DFT results

- Co4NiPt [Pmn21], 2 + 2 superlattice: PBEsol+DMFT Sommerfeld coefficient 104.10 mJ/(mol K²)
- NpULiSe4 [Imma]: r²SCAN+rVV10 E_hull 38 meV per atom, E_coh 4.93 eV per atom, DOS at the Fermi level 0.18 per eV per atom, unrenormalized Sommerfeld coefficient γ_0 2.94 mJ/(mol K²), crystallographic density D_x 6.49 g/cc